DFT results

compound, space group, theory, remark, result
LiHgSBr, P3m1, r2SCAN, doubtful: two programs disagree under PBEsol, cell volume V 104.2 Å³; number of atoms in the cell 4
Ga₄Ti₅, P6₃/mcm, PBEsol, -, cell volume V (Z = 2) 279.7 Å³; volume per atom 15.54 Å³
Bi₂Ca₅O₂, P4/mmm, HSE06, -, cell volume V (9 atoms) 217.6 Å³
CdMgSi₂As₄, I4̄, HSE06, -, cell volume V 378.7 Å³; number of formula units Z 2; volume per atom 23.67 Å³
AuCuKRbCl₂Br₄, I4̄m2, HSE06, -, cell volume V 625.6 Å³; number of atoms in the cell 20; volume per atom 31.28 Å³
CdZnTe2, P3m1, LDA, -, cell volume V (4 atoms) 121.4 Å³
Co₂Ge₃, C2/c, r2SCAN, -, cell volume V (20 atoms) 293.0 Å³
In₃Sc₃Y₂N₈, Pmm2, r2SCAN, -, cell volume V 203.0 Å³; number of atoms in the cell 16
VBa₃KAs₄, P4̄3n, r2SCAN, -, cell volume V (Z = 8) 2406 Å³; volume per atom 33.42 Å³
Zn₅Hg₂S₇, I4̄m2, HSE06, -, cell volume V 603.2 Å³; number of atoms in the cell 28
PbICl, Pnma, PBE, -, cell volume V (12 atoms) 433.7 Å³
SrAg2GaS4, I-42m, r2SCAN, -, cell volume V (16 atoms) 348.2 Å³
LiPH₃Cl, Pc, r2SCAN+rVV10, -, cell volume V (Z = 2) 182.4 Å³; volume per atom 15.20 Å³
UBiNa₂O₆, P2₁/c, r2SCAN, -, cell volume V 278.6 Å³; number of atoms in the cell 20
CaAg6Pb2, P4/mmm, r2SCAN+SOC, -, cell volume V (9 atoms) 199.2 Å³; volume per atom 22.13 Å³
TiKS₂, R3̄m, r2SCAN, -, cell volume V (hexagonal axes) 251.6 Å³; number of atoms in the cell 12; volume per atom 20.97 Å³
Fe3CoPd2, C2/m, EAM (force field), -, cell volume V (12 atoms) 153.6 Å³; volume per atom 12.80 Å³
Co₅IrTa₂, Amm2, r2SCAN, -, cell volume V (Z = 2) 196.6 Å³; volume per atom 12.29 Å³
RbCs₃Br₄F₄, Amm2, HSE06, -, cell volume V 740.1 Å³; number of formula units Z 2
TaZr₂Se, P4/nmm, r2SCAN, -, cell volume V (Z = 2) 171.1 Å³; volume per atom 21.39 Å³
In₂CuAsTe₂, I4̄m2, r2SCAN, -, cell volume V (12 atoms) 356.7 Å³; volume per atom 29.73 Å³
CuCl, P4/nmm, optB88-vdW, -, cell volume V 76.83 Å³; number of atoms in the cell 4; volume per atom 19.21 Å³
In₆BAs₇, R3m, PBEsol+D3, -, "cell volume V (hexagonal axes, 42 atoms) 1100 Å³; volume per atom 26.19 Å³"
Ni₂Nb, Fd3̄m, PET-OMat-S (machine-learned potential), -, cell volume V (24 atoms) 312.0 Å³; volume per atom 13.00 Å³
Ir4Sb4TeS3, R3, MACE-MPA-0+D3(BJ) (machine-learned potential), -, "cell volume V (hexagonal axes, 36 atoms) 696.8 Å³"
GaAlAgKS₄, I4̄, r2SCAN, -, cell volume V 378.4 Å³; number of atoms in the cell 16; volume per atom 23.65 Å³
Rh₇Ru₃, P6̄m2, r2SCAN, -, cell volume V 136.6 Å³; number of atoms in the cell 10
V8Rh, I4/mmm, r2SCAN, -, cell volume V (Z = 2) 237.6 Å³
Zr2MoRh, Fm-3m, HSE06, -, cell volume V 282.7 Å³; number of atoms in the cell 16; volume per atom 17.67 Å³
Ir₂Zr₂Ca, I4/mmm, HISS, -, cell volume V (Z = 2) 222.9 Å³
AlB₃As₄, Imm2, PET-OMat-S+D3(BJ) (machine-learned potential), -, cell volume V 318.6 Å³; number of atoms in the cell 16
cubic Hf₃N₄, I4̄3d, optB88-vdW, -, cell volume V (Z = 4) 303.2 Å³